Simulation summary

## orthorhombic Mg8In3Sn2 in Cmmm, orthorhombic
r2SCAN meta-GGA results
average interband dielectric loss factor ε″ over the 800–2500 nm band: 30

## tetragonal ordered Hf0.5Ti0.5NiCuGa in P-4m2, tetragonal
r2SCAN meta-GGA results
average interband dielectric loss factor ε″ over the 800–2500 nm band: 31

## orthorhombic ZrAu3 in Pmmn, orthorhombic
r2SCAN meta-GGA results
average interband dielectric loss factor ε″ over the 800–2500 nm band: 27

## tetragonal V3Ru2Rh in P4/mmm, tetragonal
r2SCAN meta-GGA results
average interband dielectric loss factor ε″ over the 800–2500 nm band: 45

## hexagonal ordered Ta2Ge0.5Si0.5C in P-6m2, hexagonal
r2SCAN meta-GGA results
average interband dielectric loss factor ε″ over the 800–2500 nm band: 33

## tetragonal SrAgSi3 in I4mm, tetragonal
r2SCAN meta-GGA results
average interband dielectric loss factor ε″ over the 800–2500 nm band: 21

## orthorhombic PdPt in Pmmn, orthorhombic
r2SCAN meta-GGA results
average interband dielectric loss factor ε″ over the 800–2500 nm band: 55

## Hf3C2S in P63/mmc
r2SCAN meta-GGA results
average interband dielectric loss factor ε″ over the 800–2500 nm band: 32

## orthorhombic Sc2Pt3Cu3 in Pmmm, orthorhombic
r2SCAN meta-GGA results
average interband dielectric loss factor ε″ over the 800–2500 nm band: 29

## hexagonal HoCuGe in P63mc, hexagonal
r2SCAN meta-GGA results
average interband dielectric loss factor ε″ over the 800–2500 nm band: 13

## tetragonal LaIr2Ge in I41/amd, tetragonal
r2SCAN meta-GGA results
average interband dielectric loss factor ε″ over the 800–2500 nm band: 29

## tetragonal CaMg2Si2 in I4/mmm, tetragonal
r2SCAN meta-GGA results
average interband dielectric loss factor ε″ over the 800–2500 nm band: 6.3

## monoclinic Ba2Pt6InSi in C2/m, monoclinic
r2SCAN meta-GGA results
average interband dielectric loss factor ε″ over the 800–2500 nm band: 26

## tetragonal ZrSiAs in P4/nmm, tetragonal
r2SCAN meta-GGA results
average interband dielectric loss factor ε″ over the 800–2500 nm band: 15

## MgNiGa2 in Cmcm
r2SCAN meta-GGA results
average interband dielectric loss factor ε″ over the 800–2500 nm band: 32

## hexagonal PrPdSb in P63/mmc, hexagonal
r2SCAN meta-GGA results
average interband dielectric loss factor ε″ over the 800–2500 nm band: 15

## cubic Cs4TlPb3F12 in Im-3m, cubic
r2SCAN meta-GGA results
average interband dielectric loss factor ε″ over the 800–2500 nm band: 0.86

## orthorhombic CoPt in Cmcm, orthorhombic
r2SCAN meta-GGA results
average interband dielectric loss factor ε″ over the 800–2500 nm band: 48

## orthorhombic LaPd5In2 in Immm, orthorhombic
r2SCAN meta-GGA results
average interband dielectric loss factor ε″ over the 800–2500 nm band: 26

## monoclinic Y6PdAs2Se3 in C2/m, monoclinic
r2SCAN meta-GGA results
average interband dielectric loss factor ε″ over the 800–2500 nm band: 22

## monoclinic PtAuSb4 in P21/c, monoclinic
r2SCAN meta-GGA results
average interband dielectric loss factor ε″ over the 800–2500 nm band: 22

## La4RuZn in C2/c
r2SCAN meta-GGA results
average interband dielectric loss factor ε″ over the 800–2500 nm band: 36

## tetragonal BaPt4Ge4 in I4/m, tetragonal
r2SCAN meta-GGA results
average interband dielectric loss factor ε″ over the 800–2500 nm band: 21

## tetragonal YMg4Au5 in P4/mmm, tetragonal
r2SCAN meta-GGA results
average interband dielectric loss factor ε″ over the 800–2500 nm band: 32